First-principles data

yttrium silicide (YSi3) (Cmcm, #63) | r²SCAN | shear elastic modulus 65 GPa | elastic modulus 158 GPa
ordered InAs0.25P0.25Sb0.5 (I-4, #82), +2% [001] uniaxial strain, lateral dimensions fixed | DFT-LDA | strain energy 2.576 meV/atom | axial stress under uniaxial loading (tensile positive) 1.475 GPa
nickel palladium sulfide (NiPdS2) (P-4m2, #115) | r²SCAN | intensity reflection coefficient at 450 nm 44 % | intensity reflection coefficient at 550 nm 46 % | intensity reflection coefficient at 633 nm 46 % | intensity reflection coefficient at 650 nm 46 %
Y2MoO6 (C2/c) | r²SCAN | net spin moment 0.00 μB/atom
NaSbSe2 (R-3m, #166), constrained to the NaGdSe2 lattice | GGA-PBEsol (remark: without LO-TO splitting) | ω_max(Γ) 185 cm^-1
sodium aluminum iodide (NaAlI4) (Pnma, #62) | r2SCAN+rVV10 | unsigned quadrupole coupling constant (QCC) of Al 1.85 MHz | highest pure quadrupole resonance frequency of aluminum 0.491 MHz
barium dysprosium palladium oxide (BaDy2PdO5) (P4/mbm, #127), vacant Ba site (VBa), growth conditions giving the lowest defect formation energy | r2SCAN with HSE06 band edges (remark: further charges may be stable) | defect formation energy at mid-gap 0.68 eV
calcium silver oxide (Ca4Ag2O) (I4/mmm, #139) | r²SCAN | principal EFG component Vzz at the Ag site 4.04 ×10²¹ V/m² | EFG asymmetry (Ag) 0.00 | principal EFG component Vzz at the O site 3.46 ×10²¹ V/m² | EFG asymmetry (O) 0.00 | unsigned quadrupole coupling constant (QCC) of O 2.14 MHz | highest pure quadrupole resonance frequency of oxygen 0.642 MHz
barium magnesium telluride (BaMgTe2) (Pnma, #62), F substitutional on Te (FTe), Wyckoff site 4c, atomic coordinates 0.13, 0.25, 0.75 | r2SCAN+rVV10 with HSE06 band edges (remark: further charges may be stable) | (+/-) transition level above the valence band 1.90 eV | (+/-) transition level below the conduction band 0.05 eV
GaSi3C3N (Pm, #6), T = 300 K | r²SCAN | frequency at which the normalised accumulated lattice thermal conductivity for 100 nm crystallites reaches 50% 260 cm^-1 | frequency at which the normalised accumulated lattice thermal conductivity for 100 nm crystallites reaches 90% 419 cm^-1
Hg2GePo4 (I-4) | r2SCAN+rVV10 | Hg 5d partial density of states at the Fermi level per eV per Hg atom 0.001 | Ge 4s partial density of states at the Fermi level per eV per Ge atom 0.00 | Ge 4p partial density of states at the Fermi level per eV per Ge atom 0.001 | Po 6p partial density of states at the Fermi level per eV per Po atom 0.012
tungsten(IV) telluride (WTe2) (P-6m2, #187) | r2SCAN+rVV10 | mass density 9.15 g/cm^3; vs measured: WTe2 (Pmn21): density 9.43 g/cm³
Ca4CoO6 (R-3c) | r2SCAN+U shifted to the HSE06 gap | n∞ 2.14 | ε_inf 4.56 | index of refraction at 589 nm 2.26 | long-wavelength birefringence 0.028 | birefringence Δn at 589 nm 0.035 | constringence 10
Cs2Te2 (P-62m) | r2SCAN+rVV10 | average volume of cesium atoms by Bader partitioning 42.6 Å3 | average volume of tellurium atoms by Bader partitioning 54.3 Å3
FrLiZnTe2 (I-4m2) | r2SCAN+rVV10 shifted to the HSE06 gap | index of refraction at 589 nm for light polarized perpendicular to the c-axis 2.65 | real part of the refractive index for E ∥ c at 589 nm 2.56
barium aluminum antimonide (Ba7Al4Sb9) (Pmmn, #59) | r2SCAN+rVV10 (remark: metallic, and in good metals electrons carry most of the heat) | bulk modulus divided by modulus of rigidity 2.03 | speed of longitudinal sound waves 3.39 km s⁻¹ | transverse sound velocity 1.85 km s⁻¹ | vm 2.06 km s⁻¹ | θD 187 K | minimum lattice thermal conductivity 0.37 W/m·K